{"compound": "ThCu2P2 (thorium copper phosphide)", "space_group": "P-3m1", "method": "HSE06 hybrid DFT", "theoretical Eg^dir [eV]": 1.022}
{"compound": "Ca-Ir-Al compound CaIr2Al2", "space_group": "P4/mbm", "method": "r2SCAN meta-GGA", "volume per atom [A^3/atom]": 16.0}
{"compound": "HfNbS4 (hafnium niobium sulfide)", "space_group": "P2/m", "method": "r2SCAN+D3(BJ)", "avg. NN distance at the Hf site (6 neighbors) [angstrom]": 2.525}
{"compound": "P6/mmm HfB2(0001) on P-3m1 MgCl2(0001)", "method": "r2SCAN+rVV10", "remark": "this method failed a lab check: work of separation", "ideal work of separation (W_sep) [J m⁻²]": 0.282}
{"compound": "Sc-Zr compound ScZr", "space_group": "Cmcm", "method": "r2SCAN meta-GGA", "EFG Vzz (Sc) [×10²¹ V/m²]": 1.14, "η of the EFG at Sc": 0.51, "Sc quadrupolar coupling magnitude [MHz]": 6.07, "Sc NQR frequency ν_NQR (highest line) [MHz]": 1.27, "EFG Vzz (Zr) [×10²¹ V/m²]": -5.74, "η of the EFG at Zr": 0.75}
{"compound": "BaEr2CuO5 (barium erbium copper oxide)", "space_group": "Pnma", "method": "r2SCAN shifted to the HSE06 gap", "refractive index in the long-wavelength limit": 2.00, "ε_inf": 3.99, "RI at 589 nm": 2.04, "static electronic birefringence": 0.081, "birefringence at 589 nm": 0.104, "Abbe number Vd": 27}
{"compound": "ZnUO4 (zinc uranium oxide)", "space_group": "Cmmm", "method": "r2SCAN meta-GGA", "energy offset between the first and second valence bands [eV]": 0.45}
{"compound": "Co-Pt-Cu compound Co5PtCu", "space_group": "I4mm", "system": "in the unit cell of Co5NiCu", "method": "DFT (PBEsol)", "electronic density of states near the Fermi level (within about 0.2 eV) [states/eV per atom]": 0.962, "spin polarization P close to the Fermi level [%]": -59.85, "highest spin magnetic moment among all atomic sites [μB]": 1.633}
{"compound": "EuMg2Al2N4 (europium magnesium aluminum nitride)", "space_group": "Cm", "method": "r2SCAN meta-GGA", "energy above the hull (EAH) [meV per atom]": 10, "E_coh [eV atom⁻¹]": 4.80, "ρ_calc [g/cm^3]": 4.68}
{"compound": "Ag4Zn2F9 (silver zinc fluoride)", "space_group": "C2/c", "method": "r2SCAN meta-GGA", "volume per atom [A^3/atom]": 14.1}
{"compound": "AgP2 (silver phosphide)", "space_group": "P21/c", "method": "r2SCAN meta-GGA", "F_vib(50 K) [meV per atom]": 42, "F_vib(100 K) [meV per atom]": 38, "F_vib(200 K) [meV per atom]": 20, "F_vib(298 K) [meV per atom]": -7, "F_vib(600 K) [meV per atom]": -130, "F_vib(1000 K) [meV per atom]": -352}
{"compound": "PuNbO4 (plutonium niobium oxide)", "space_group": "C2/c", "method": "r2SCAN meta-GGA", "volume per atom [A^3/atom]": 13.1}
{"compound": "Ba2FeCmO6", "space_group": "Fm-3m", "method": "r2SCAN+U", "unscreened Drude plasma energy [eV]": 2.22, "lowest plasmon energy ħω_pl [eV]": 1.01, "energy width of the transparent range above the plasmon [eV]": 0.00, "LSPR quality factor −ε′/ε″ (λ = 633 nm)": 0.19, "opaque-surface solar absorptance α_sol [%]": 67, "daylight transmission at 10 nm thickness [%]": 82}
{"compound": "Ti-Mo-Al compound Ti4MoAl3", "space_group": "I4/mmm", "method": "PET-OMat-S (machine-learned potential)", "K0 [GPa]": 126}
{"compound": "Sn3Te2Se", "space_group": "Immm", "method": "r2SCAN+rVV10", "average partial charge on tin by Bader partitioning [e]": 0.76, "average partial charge on tellurium by Bader partitioning [e]": -0.69, "average partial charge on selenium by Bader partitioning [e]": -0.89}
{"compound": "C20H20S4Sn", "space_group": "I-4", "method": "r2SCAN+rVV10", "dNN(C–H) [angstrom]": 1.08, "smallest carbon–carbon separation d_min [angstrom]": 1.37, "dNN(C–S) [angstrom]": 1.71, "dNN(Sn–C) [angstrom]": 2.13}
{"compound": "Pd-Pt-Zn-Al compound PdPtZnAl", "space_group": "F-43m", "method": "r2SCAN meta-GGA", "volume per atom [A^3/atom]": 14.1}
{"compound": "YPtSi (yttrium platinum silicide)", "space_group": "P-6m2", "method": "r2SCAN meta-GGA", "EFG Vzz (Y) [×10²¹ V/m²]": -2.68, "η of the EFG at Y": 0.00, "EFG Vzz (Si) [×10²¹ V/m²]": 2.25, "η of the EFG at Si": 0.00}
{"compound": "V-Mo-Sn compound V2MoSn", "space_group": "Ama2", "method": "r2SCAN meta-GGA", "ρ_calc [g/cm^3]": 8.465, "average nearest-neighbor distance [angstrom]": 2.554, "a [angstrom]": 4.976, "cell length b [angstrom]": 7.025, "c-axis lattice parameter [angstrom]": 7.105, "avg. NN distance at the Sn site (12 neighbors) [angstrom]": 2.791}
{"compound": "Si3Ge (112) [diamond structure (110)]/CuAlS2 (110) interface", "method": "HSE06 hybrid DFT", "remark": "not checked against measurements", "VBO (Si3Ge − CuAlS2) [eV]": 1.58}
{"compound": "RbAuF6", "space_group": "R-3m", "method": "r2SCAN meta-GGA", "theoretical energy gap [eV]": 2.83}
{"compound": "NaPdTeO6", "space_group": "P-31c", "method": "r2SCAN meta-GGA", "resistivity–mean free path product along the worst axis [×10⁻¹⁶ Ω m²]": 71.7, "transport spin polarisation [%]": -100}
{"compound": "InGa4NAs4", "space_group": "R3m", "system": "(11-20) face, t_film = 5.9 Å", "method": "r2SCAN meta-GGA", "theoretical energy gap [eV]": 0.86}
{"compound": "PdSnS3 (palladium tin sulfide)", "space_group": "C2/m", "method": "r2SCAN + SOC", "remark": "The undoped crystal's own electrons and holes change the coefficient by 10 μV/K or more up to 10¹⁸ per cm³ at 900 K, and the second set's often at heavier doping and lower temperature too. Those values hang on the gap, and on giving electrons and holes the same relaxation time. r2SCAN usually makes a gap too narrow. HSE06 gives these bands a gap of 1.97 eV", "thermopower S (undoped, T = 600 K) [uV/K]": -512, "thermopower S (undoped, T = 900 K) [uV/K]": -387}